Simulation summary

## PbAgEr (#189)
r2SCAN with spin–orbit coupling results
remark: The undoped crystal's own electrons and holes change the coefficient by 10 μV/K or more up to 10²⁰ per cm³ at 300 K, up to 10²¹ at 600 K and up to 10²¹ at 900 K, and the second set's often at heavier doping and lower temperature too. Those values, of which some even have their sign reversed, hang on the overlap, and on giving electrons and holes the same relaxation time. r2SCAN can close a real gap. In the DFT code and without spin-orbit coupling, HSE06 gives these bands no gap
intrinsic Seebeck coefficient along the a axis at 300 K: -6 μV K⁻¹
intrinsic Seebeck coefficient along the a axis at 600 K: 3 μV K⁻¹
intrinsic Seebeck coefficient along the a axis at 900 K: 15 μV K⁻¹
Seebeck coefficient S_c of the undoped material at 300 K: -19 μV K⁻¹
Seebeck coefficient S_c of the undoped material at 600 K: -22 μV K⁻¹
Seebeck coefficient S_c of the undoped material at 900 K: -17 μV K⁻¹

## ZnCdTe₂ (#156)
HSE06 with spin–orbit coupling results
intrinsic Seebeck coefficient along the a axis at 900 K: -469 μV K⁻¹
Seebeck coefficient S_c of the undoped material at 900 K: -634 μV K⁻¹

## MgHg4Te5 (I-4m2)
HSE06 with spin–orbit coupling results
intrinsic Seebeck coefficient at 300 K: -309 μV K⁻¹
intrinsic Seebeck coefficient at 600 K: -165 μV K⁻¹
intrinsic Seebeck coefficient at 900 K: -125 μV K⁻¹

## AgGaTe₂ (silver gallium telluride) (#115)
HSE06 with spin–orbit coupling results
intrinsic Seebeck coefficient at 300 K: -311 μV K⁻¹
intrinsic Seebeck coefficient at 600 K: -216 μV K⁻¹
intrinsic Seebeck coefficient at 900 K: -169 μV K⁻¹

## TiHf₂S₆ (#12)
r2SCAN with spin–orbit coupling results
remark: The undoped crystal's own electrons and holes change the coefficient by 10 μV/K or more up to 10¹⁸ per cm³ at 600 K and up to 10¹⁹ at 900 K, and the second set's often at heavier doping and lower temperature too. Those values hang on the gap, and on giving electrons and holes the same relaxation time. r2SCAN usually makes a gap too narrow. HSE06 gives these bands a gap of 1.28 eV
intrinsic Seebeck coefficient at 600 K: 110 μV K⁻¹
intrinsic Seebeck coefficient at 900 K: 111 μV K⁻¹

## chalcopyrite SnBeAs₂ (#122)
HSE06 with spin–orbit coupling results
intrinsic Seebeck coefficient at 900 K: -39 μV K⁻¹

## NiLi₂O₃ (#12)
r2SCAN+U with spin–orbit coupling results
intrinsic Seebeck coefficient at 900 K: -375 μV K⁻¹

## rocksalt silver(I) fluoride
HSE06 with spin–orbit coupling results
intrinsic Seebeck coefficient at 900 K: -350 μV K⁻¹

## Ni₄Hf₃Sb₄ (#121)
r2SCAN with spin–orbit coupling results
remark: The undoped crystal's own electrons and holes change the coefficient by 10 μV/K or more up to 10¹⁸ per cm³ at 600 K and up to 10¹⁹ at 900 K, and the second set's often at heavier doping and lower temperature too. Those values, of which some even have their sign reversed, hang on the gap, and on giving electrons and holes the same relaxation time. HSE06 gives these bands a gap of 0.84 eV
intrinsic Seebeck coefficient at 600 K: -72 μV K⁻¹
intrinsic Seebeck coefficient at 900 K: -112 μV K⁻¹

## Ti₂Y₂O₅Se₂ (#139)
HSE06 with spin–orbit coupling results
intrinsic Seebeck coefficient along the a axis at 900 K: -110 μV K⁻¹
Seebeck coefficient S_c of the undoped material at 900 K: 951 μV K⁻¹

## SnMgAg₂Se₄ (#121)
HSE06 with spin–orbit coupling results
intrinsic Seebeck coefficient at 600 K: -559 μV K⁻¹
intrinsic Seebeck coefficient at 900 K: -369 μV K⁻¹

## Pt₂Pr (#227)
r2SCAN with spin–orbit coupling results
remark: The undoped crystal's own electrons and holes change the coefficient by 10 μV/K or more up to 10²¹ per cm³ at 300 K, up to 10²¹ at 600 K and up to 10²¹ at 900 K, and the second set's often at heavier doping and lower temperature too. Those values hang on the overlap, and on giving electrons and holes the same relaxation time
intrinsic Seebeck coefficient at 300 K: 20 μV K⁻¹
intrinsic Seebeck coefficient at 600 K: 33 μV K⁻¹
intrinsic Seebeck coefficient at 900 K: 37 μV K⁻¹

## BiAgSCl₂ (#63)
HSE06 with spin–orbit coupling results
intrinsic Seebeck coefficient at 900 K: -297 μV K⁻¹

## ZrP₂Se₆ (#146)
r2SCAN with spin–orbit coupling results
intrinsic Seebeck coefficient along the a axis at 900 K: 86 μV K⁻¹
Seebeck coefficient S_c of the undoped material at 900 K: -193 μV K⁻¹

## SnGa₂CdAs₄ (#121)
r2SCAN with spin–orbit coupling results
remark: The undoped crystal's own electrons and holes change the coefficient by 10 μV/K or more up to 10¹⁹ per cm³ at 600 K and up to 10¹⁹ at 900 K, and the second set's often at heavier doping and lower temperature too. Those values, of which some even have their sign reversed, hang on the gap, and on giving electrons and holes the same relaxation time. r2SCAN usually makes a gap too narrow. HSE06 gives these bands a gap of 0.57 eV
intrinsic Seebeck coefficient along the a axis at 300 K: -288 μV K⁻¹
intrinsic Seebeck coefficient along the a axis at 600 K: -150 μV K⁻¹
intrinsic Seebeck coefficient along the a axis at 900 K: -107 μV K⁻¹
Seebeck coefficient S_c of the undoped material at 300 K: -293 μV K⁻¹
Seebeck coefficient S_c of the undoped material at 600 K: -150 μV K⁻¹
Seebeck coefficient S_c of the undoped material at 900 K: -106 μV K⁻¹

## YAsTe (#62)
r2SCAN with spin–orbit coupling results
remark: The undoped crystal's own electrons and holes change the coefficient by 10 μV/K or more up to 10²¹ per cm³ at 300 K, up to 10²¹ at 600 K and up to 10²¹ at 900 K, and the second set's often at heavier doping and lower temperature too. Those values, of which some even have their sign reversed, hang on the overlap, and on giving electrons and holes the same relaxation time. r2SCAN can close a real gap. HSE06 gives these bands no gap
S_b (undoped, 300 K): -20 μV K⁻¹
S_b (undoped, 600 K): -46 μV K⁻¹
S_b (undoped, 900 K): -64 μV K⁻¹

## Be₂Ge₂As₃P (#5)
HSE06 with spin–orbit coupling results
Seebeck coefficient S of the undoped material in its most conductive direction at 600 K: 127 μV K⁻¹
Seebeck coefficient S of the undoped material in its most conductive direction at 900 K: 81 μV K⁻¹
zero-doping Seebeck coefficient at 900 K in the third most conductive principal direction: 114 μV K⁻¹

## GaCd₂AgTe₄ (#121)
HSE06 with spin–orbit coupling results
intrinsic Seebeck coefficient at 600 K: -668 μV K⁻¹
intrinsic Seebeck coefficient at 900 K: -426 μV K⁻¹

## In₆S₇ (hexaindium heptasulfide) (#11)
HSE06 with spin–orbit coupling results
Seebeck coefficient S of the undoped material in its most conductive direction at 600 K: -217 μV K⁻¹
Seebeck coefficient S of the undoped material in its most conductive direction at 900 K: -167 μV K⁻¹
intrinsic S at T = 600 K along the principal axis with the second-largest σ: 210 μV K⁻¹
intrinsic S at T = 900 K along the principal axis with the second-largest σ: 136 μV K⁻¹
zero-doping Seebeck coefficient at 600 K in the third most conductive principal direction: -297 μV K⁻¹
zero-doping Seebeck coefficient at 900 K in the third most conductive principal direction: -290 μV K⁻¹

## AlCa₃As₃ (#62)
HSE06 with spin–orbit coupling results
intrinsic Seebeck coefficient along the a axis at 600 K: -367 μV K⁻¹
intrinsic Seebeck coefficient along the a axis at 900 K: -338 μV K⁻¹
S_b (undoped, 600 K): -750 μV K⁻¹
S_b (undoped, 900 K): -578 μV K⁻¹
Seebeck coefficient S_c of the undoped material at 600 K: 370 μV K⁻¹
Seebeck coefficient S_c of the undoped material at 900 K: 106 μV K⁻¹

## Ni₃Ca₄C₅ (#12)
HSE06 with spin–orbit coupling results
Seebeck coefficient S of the undoped material in its most conductive direction at 300 K: -21 μV K⁻¹
Seebeck coefficient S of the undoped material in its most conductive direction at 600 K: -44 μV K⁻¹
Seebeck coefficient S of the undoped material in its most conductive direction at 900 K: -64 μV K⁻¹
intrinsic S at T = 300 K along the principal axis with the second-largest σ: 52 μV K⁻¹
intrinsic S at T = 600 K along the principal axis with the second-largest σ: 84 μV K⁻¹
intrinsic S at T = 900 K along the principal axis with the second-largest σ: 100 μV K⁻¹

## Sn₂CdBeAs₄ (#121)
r2SCAN with spin–orbit coupling results
remark: The undoped crystal's own electrons and holes change the coefficient by 10 μV/K or more up to 10¹⁹ per cm³ at 600 K and up to 10²⁰ at 900 K, and the second set's often at heavier doping and lower temperature too. Those values, of which some even have their sign reversed, hang on the gap, and on giving electrons and holes the same relaxation time. r2SCAN usually makes a gap too narrow. HSE06 gives these bands a gap of 0.60 eV
intrinsic Seebeck coefficient at 300 K: -287 μV K⁻¹
intrinsic Seebeck coefficient at 600 K: -182 μV K⁻¹
intrinsic Seebeck coefficient at 900 K: -134 μV K⁻¹

## AgInTe₂ (silver indium telluride) (#115)
r2SCAN with spin–orbit coupling results
remark: The undoped crystal's own electrons and holes change the coefficient by 10 μV/K or more up to 10¹⁸ per cm³ at 300 K, up to 10¹⁹ at 600 K and up to 10²⁰ at 900 K, and the second set's often at heavier doping and lower temperature too. Those values, of which some even have their sign reversed, hang on the gap, and on giving electrons and holes the same relaxation time. r2SCAN usually makes a gap too narrow. HSE06 gives these bands a gap of 0.45 eV
intrinsic Seebeck coefficient at 300 K: -164 μV K⁻¹
intrinsic Seebeck coefficient at 600 K: -114 μV K⁻¹
intrinsic Seebeck coefficient at 900 K: -110 μV K⁻¹

## InMgDy (#189)
HSE06 results
intrinsic Seebeck coefficient at 300 K: -11 μV K⁻¹
intrinsic Seebeck coefficient at 600 K: -21 μV K⁻¹
intrinsic Seebeck coefficient at 900 K: -26 μV K⁻¹